DFT results

SrZnAl (No. 187)
functional: DFT (r2SCAN)
ΔE_hull: 42 meV atom⁻¹
energy of cohesion: 2.53 eV atom⁻¹
N(EF): 0.59 per eV per atom
unenhanced Sommerfeld coefficient γ: 4.20 mJ/(mol K²)
mass per unit volume: 3.87 g/cm^3

gamma′-Fe4N (Pm-3m)
functional: DFT (r2SCAN)
ΔE_hull: 20 meV atom⁻¹
energy of cohesion: 4.75 eV atom⁻¹
N(EF): 0.48 per eV per atom
unenhanced Sommerfeld coefficient γ: 5.70 mJ/(mol K²)
mass per unit volume: 7.24 g/cm^3
experiment: density 7212 kg/m³ (E2_1 cubic)

La3NiSn3Ge2 (No. 189)
functional: DFT (r2SCAN)
ΔE_hull: 122 meV atom⁻¹
energy of cohesion: 4.48 eV atom⁻¹
N(EF): 0.54 per eV per atom
unenhanced Sommerfeld coefficient γ: 11.52 mJ/(mol K²)
mass per unit volume: 7.26 g/cm^3
spin-orbit-corrected formation energy per atom: -0.703 eV atom⁻¹

Ca2Pd5Zn5 (No. 47)
functional: DFT (r2SCAN)
ΔE_hull: 5 meV atom⁻¹
energy of cohesion: 3.29 eV atom⁻¹
N(EF): 0.30 per eV per atom
unenhanced Sommerfeld coefficient γ: 8.5 mJ/(mol K²)
mass per unit volume: 7.50 g/cm^3

Cu2AlGeS4 (I-42m)
functional: DFT (r2SCAN)
ΔE_hull: 105 meV atom⁻¹
energy of cohesion: 3.96 eV atom⁻¹
N(EF): 0.32 per eV per atom
unenhanced Sommerfeld coefficient γ: 6.08 mJ/(mol K²)
mass per unit volume: 3.82 g/cm^3

YTa6Sn6 (No. 191)
functional: DFT (r2SCAN)
ΔE_hull: 0.0 meV atom⁻¹
energy of cohesion: 5.73 eV atom⁻¹
N(EF): 0.16 per eV per atom
unenhanced Sommerfeld coefficient γ: 4.9 mJ/(mol K²)
mass per unit volume: 11.42 g/cm^3
spin-orbit-corrected formation energy per atom: -0.244 eV atom⁻¹

PtIn3Ga3Ge2 (No. 189)
functional: DFT (r2SCAN)
ΔE_hull: 123 meV atom⁻¹
energy of cohesion: 3.33 eV atom⁻¹
N(EF): 0.39 per eV per atom
unenhanced Sommerfeld coefficient γ: 8.28 mJ/(mol K²)
mass per unit volume: 8.27 g/cm^3
spin-orbit-corrected formation energy per atom: -0.085 eV atom⁻¹

Cu2Au7 (No. 162)
functional: DFT (r2SCAN)
ΔE_hull: 27 meV atom⁻¹
energy of cohesion: 3.53 eV atom⁻¹
N(EF): 0.27 per eV per atom
unenhanced Sommerfeld coefficient γ: 5.67 mJ/(mol K²)
mass per unit volume: 16.96 g/cm^3
spin-orbit-corrected formation energy per atom: -0.010 eV atom⁻¹